Simulation summary

β-GeS2 (P21/c), holes by r2SCAN+SOC -> (S²σ/τ)_max at T = 300 K 7.2 ×10¹⁰ W/(m K² s)
Ag5ScF8 (C2), holes by r2SCAN+SOC (remark: The undoped crystal's own electrons and holes change the coefficient by 10 μV/K or more up to 10¹⁹ per cm³ at 900 K, and the second set's often at heavier doping and lower temperature too. Those values, of which some even have their sign reversed, hang on the gap, and on giving electrons and holes the same relaxation time. r2SCAN usually makes a gap too narrow. HSE06 gives these bands a gap of 2.71 eV; The holes are so heavy that they may hop rather than move in bands, which the calculation assumes) -> (S²σ/τ)_max at T = 300 K 3.2 ×10¹⁰ W/(m K² s), (S²σ/τ)_max at T = 600 K 3.2 ×10¹⁰ W/(m K² s), (S²σ/τ)_max at T = 900 K 3.1 ×10¹⁰ W/(m K² s)
La2OTe2 (Ibam), holes by r2SCAN+SOC (remark: The undoped crystal's own electrons and holes change the coefficient by 10 μV/K or more up to 10¹⁸ per cm³ at 600 K and up to 10¹⁹ at 900 K, and the second set's often at heavier doping and lower temperature too. Those values, of which some even have their sign reversed, hang on the gap, and on giving electrons and holes the same relaxation time. r2SCAN usually makes a gap too narrow. HSE06 gives these bands a gap of 0.59 eV) -> (S²σ/τ)_max at T = 300 K 3.0 ×10¹⁰ W/(m K² s), (S²σ/τ)_max at T = 600 K 9.2 ×10¹⁰ W/(m K² s), (S²σ/τ)_max at T = 900 K 17 ×10¹⁰ W/(m K² s)
ordered Ba0.5Sr0.5ZrO3 (No. 65), negative charge carriers (e⁻) by r2SCAN+SOC -> (S²σ/τ)_max at T = 300 K 8.6 ×10¹⁰ W/(m K² s), (S²σ/τ)_max at T = 600 K 32 ×10¹⁰ W/(m K² s), (S²σ/τ)_max at T = 900 K 62 ×10¹⁰ W/(m K² s)
tr6-calcium digermanide, holes in the valence band by HSE06+SOC -> (S²σ/τ)_max at T = 300 K 0.72 ×10¹⁰ W/(m K² s)
Li2Ga2GeS6 (No. 43), negative charge carriers (e⁻) by r2SCAN+SOC -> (S²σ/τ)_max at T = 300 K 8.2 ×10¹⁰ W/(m K² s), (S²σ/τ)_max at T = 600 K 12 ×10¹⁰ W/(m K² s), (S²σ/τ)_max at T = 900 K 12 ×10¹⁰ W/(m K² s)
Ag2CdSiSeS3 (No. 8), negative charge carriers (e⁻) by r2SCAN+SOC -> (S²σ/τ)_max at T = 300 K 1.8 ×10¹⁰ W/(m K² s), (S²σ/τ)_max at T = 600 K 4.9 ×10¹⁰ W/(m K² s), (S²σ/τ)_max at T = 900 K 8.7 ×10¹⁰ W/(m K² s)
LaF3 (P-3c1), holes by HSE06+SOC -> (S²σ/τ)_max at T = 300 K 8.2 ×10¹⁰ W/(m K² s), (S²σ/τ)_max at T = 600 K 20 ×10¹⁰ W/(m K² s), (S²σ/τ)_max at T = 900 K 22 ×10¹⁰ W/(m K² s)
K2Se2O7 (C2/c), holes by r2SCAN+SOC (remark: The holes are so heavy that they may hop rather than move in bands, which the calculation assumes) -> (S²σ/τ)_max at T = 300 K 3.4 ×10¹⁰ W/(m K² s), (S²σ/τ)_max at T = 600 K 3.7 ×10¹⁰ W/(m K² s), (S²σ/τ)_max at T = 900 K 3.4 ×10¹⁰ W/(m K² s)
ZnGa2Te3S (No. 1), negative charge carriers (e⁻) by r2SCAN+SOC -> (S²σ/τ)_max at T = 300 K 7.2 ×10¹⁰ W/(m K² s), (S²σ/τ)_max at T = 600 K 25 ×10¹⁰ W/(m K² s), (S²σ/τ)_max at T = 900 K 45 ×10¹⁰ W/(m K² s)
Zn(NO3)2·2H2O (No. 14), holes in the valence band by HSE06+SOC -> (S²σ/τ)_max at T = 300 K 7.0 ×10¹⁰ W/(m K² s), (S²σ/τ)_max at T = 600 K 11 ×10¹⁰ W/(m K² s), (S²σ/τ)_max at T = 900 K 12 ×10¹⁰ W/(m K² s)
SmF3 (Pnma), holes by hybrid DFT (HSE06) (remark: The holes are so heavy that they may hop rather than move in bands, which the calculation assumes) -> (S²σ/τ)_max at T = 300 K 16 ×10¹⁰ W/(m K² s), (S²σ/τ)_max at T = 600 K 17 ×10¹⁰ W/(m K² s), (S²σ/τ)_max at T = 900 K 18 ×10¹⁰ W/(m K² s)